First-principles data

When Gd2W2O9 [P-1] (at 300 K) is calculated with r²SCAN, the frequency below which phonons contribute 50% of κL is 46 1/cm and the frequency below which phonons contribute 90% of κL is 220 1/cm.
When BaRh2SnP [I4mm] is calculated with r²SCAN, the interband contribution to ε2 at 3 eV is 12 and the interband contribution to ε2 at 5 eV is 5.6.
When K4FeP2S8 [P-1] is calculated with r2SCAN+rVV10, the hull distance is 39 meV/atom, the cohesive energy (E_coh) is 3.66 eV/atom and the D_calc is 2.32 g/cm^3.
When a zinc-for-silicon substitution (Zn_Si) in alpha-silicon nitride [P31c] (site 6c at 0.09 0.83 0.29) is calculated with r2SCAN with HSE06 band edges (remark: further charges may be stable), the N_unpaired (q = -1) is 1 and the N_unpaired (q = -2) is 0.00.
When GaH2Br5 [P1] is calculated with r2SCAN+rVV10, the NN H–Br separation is 1.44 Å and the NN Ga–Br separation is 2.27 Å.
When PtAu2 [P-3m1] is calculated with r2SCAN+D4, the incompressibility is 200 GPa.
When ScAgAu4 [C2/m] is calculated with r²SCAN, the NN Ag–Au separation is 2.87 Å, the shortest Au–Au distance is 2.87 Å and the NN Sc–Au separation is 2.87 Å.
When Sc5CoGa4 [P4/mmm] (-3% biaxial strain in the (001) plane, other dimensions held) is calculated with PBEsol, the calculated electronic band gap is 0.00 eV.
We ran r2SCAN+U+rVV10 on Ni(NH2SO3)2·4H2O [P-1] and found that its per-atom electron population of the occupied S(3p) states is 1.3, its band center ε_3p − E_VBM of occupied S states is -6.77 eV, its per-atom electron population of the occupied O(2p) states is 4.9 and its band center ε_2p − E_VBM of occupied O states is -3.61 eV.
When Sc8Ti [I4/mmm] is calculated with r²SCAN, the resistivity × MFP, worst axis is 24.9 ×10⁻¹⁶ Ω m² and the spin polarization of the current is 16 %.
We ran r²SCAN on La4Cu3O4Se4 [I-42m] and found that its stiffness coefficient c11 is 148 GPa, its stiffness coefficient c12 is 51.5 GPa, its stiffness coefficient c13 is 56.0 GPa, its stiffness coefficient c33 is 82.1 GPa, its stiffness coefficient c44 is 38.7 GPa and its stiffness coefficient c66 is 50.4 GPa.
When CsLaSiO4 [P21/m] is calculated with r²SCAN, the absolute value of eQV_zz/h at the lanthanum nucleus is 55.5 MHz, the highest ν_NQR(La) is 10.8 MHz, the silicon electric field gradient (Vzz) is -1.74 ×10²¹ V/m² and the EFG asymmetry parameter η at the Si site is 0.17.